Simulation summary

Within hybrid DFT (HSE06), HgAgRb2F6 [Fm-3m, cubic] is found to have a magnitude of the largest Ag magnetic moment within atomic spheres of 0.59 μB.
Within hybrid DFT (HSE06), SnMnCs2Br6 [Fm-3m, cubic] is found to have a magnitude of the largest Mn magnetic moment within atomic spheres of 4.52 μB.
Within hybrid DFT (HSE06), MnBiO4 [Cmmm, orthorhombic] is found to have a magnitude of the largest Mn magnetic moment within atomic spheres of 3.23 μB.
PtLiH2F8 [P-1, triclinic] was studied in hybrid DFT (HSE06), where its magnitude of the largest Pt magnetic moment within atomic spheres equals 0.42 μB and its magnitude of the largest F magnetic moment within atomic spheres equals 0.13 μB.
Li2Ag(CO3)2 [P-1] was studied in hybrid DFT (HSE06), where its magnitude of the largest Ag magnetic moment within atomic spheres equals 0.53 μB.
U2ZnBa3O9 [P-3m1, trigonal] was studied in hybrid DFT (HSE06), where its magnitude of the largest U magnetic moment within atomic spheres equals 0.86 μB.
La2NSe [R3m, rhombohedral] was studied in hybrid DFT (HSE06), where its magnitude of the largest La magnetic moment within atomic spheres equals 0.18 μB.
Sc2LiI6 [P-1, triclinic] was studied in hybrid DFT (HSE06), where its magnitude of the largest Sc magnetic moment within atomic spheres equals 0.34 μB.
PdBa4SBr2 [P2/m, monoclinic] was studied in hybrid DFT (HSE06), where its magnitude of the largest Ba magnetic moment within atomic spheres equals 0.10 μB.
NiNbRb2S4 [Fddd, orthorhombic] was studied in hybrid DFT (HSE06), where its magnitude of the largest Ni magnetic moment within atomic spheres equals 0.93 μB.
CaCoAsO4F [C2/c, monoclinic] was studied in hybrid DFT (HSE06), where its magnitude of the largest Co magnetic moment within atomic spheres equals 2.60 μB.
Within hybrid DFT (HSE06), HfMnF6 [R-3, rhombohedral] is found to have a magnitude of the largest Mn magnetic moment within atomic spheres of 4.29 μB.
Within hybrid DFT (HSE06), In3MnBr5 [I4/mcm, tetragonal] is found to have a magnitude of the largest Mn magnetic moment within atomic spheres of 4.42 μB.
Within hybrid DFT (HSE06), Ba2VO(PO4)2 [C2/c] is found to have a magnitude of the largest V magnetic moment within atomic spheres of 0.71 μB.
C4H14Br2N2NiO6 [P21/c, monoclinic] was studied in hybrid DFT (HSE06), where its magnitude of the largest Ni magnetic moment within atomic spheres equals 1.75 μB.
UMgNaCl6 [P-31c, trigonal] was studied in hybrid DFT (HSE06), where its magnitude of the largest U magnetic moment within atomic spheres equals 2.72 μB.
Within hybrid DFT (HSE06), IrRbIO6 [P312, trigonal] is found to have a magnitude of the largest Ir magnetic moment within atomic spheres of 0.47 μB and a magnitude of the largest O magnetic moment within atomic spheres of 0.13 μB.
V2Gd2O7 [C2, monoclinic] was studied in hybrid DFT (HSE06), where its magnitude of the largest Gd magnetic moment within atomic spheres equals 6.86 μB and its magnitude of the largest V magnetic moment within atomic spheres equals 0.75 μB.
ReCeRa2O6 [Fm-3m, cubic] was studied in hybrid DFT (HSE06), where its magnitude of the largest Re magnetic moment within atomic spheres equals 1.37 μB.
Within hybrid DFT (HSE06), Rb2NaFeF6 [Fm-3m] is found to have a magnitude of the largest Fe magnetic moment within atomic spheres of 4.13 μB.
VP4O12 [C2/c, monoclinic] was studied in hybrid DFT (HSE06), where its magnitude of the largest V magnetic moment within atomic spheres equals 0.80 μB.
La2VN2 [C2/m] was studied in hybrid DFT (HSE06), where its magnitude of the largest V magnetic moment within atomic spheres equals 0.56 μB.
Within hybrid DFT (HSE06), K2Rb2P3 [Cmcm, orthorhombic] is found to have a magnitude of the largest P magnetic moment within atomic spheres of 0.14 μB.
Within hybrid DFT (HSE06), Mn3O2F4 [P-1] is found to have a magnitude of the largest Mn magnetic moment within atomic spheres of 4.11 μB.
Within hybrid DFT (HSE06), Ni7Sr9O21 [R-3c, rhombohedral] is found to have a magnitude of the largest Ni magnetic moment within atomic spheres of 1.70 μB.
CrZnF5 [C2/c, monoclinic] was studied in hybrid DFT (HSE06), where its magnitude of the largest Cr magnetic moment within atomic spheres equals 2.42 μB.
Within hybrid DFT (HSE06), NbGa4O8 [C2/m, monoclinic] is found to have a magnitude of the largest Nb magnetic moment within atomic spheres of 0.34 μB.
Within hybrid DFT (HSE06), BaCu2F6 [P21/m] is found to have a magnitude of the largest Cu magnetic moment within atomic spheres of 0.82 μB.
MoLiNaBr6 [P-31c, trigonal] was studied in hybrid DFT (HSE06), where its magnitude of the largest Mo magnetic moment within atomic spheres equals 1.54 μB.
Within hybrid DFT (HSE06), NbLa2CaO6 [R-3, rhombohedral] is found to have a magnitude of the largest Nb magnetic moment within atomic spheres of 0.41 μB.
AgBi6O4(PO4)4 [P-1] was studied in hybrid DFT (HSE06), where its magnitude of the largest Ag magnetic moment within atomic spheres equals 0.53 μB.
In2FeLi3O6 [C2/m, monoclinic] was studied in hybrid DFT (HSE06), where its magnitude of the largest Fe magnetic moment within atomic spheres equals 4.07 μB and its magnitude of the largest O magnetic moment within atomic spheres equals 0.10 μB.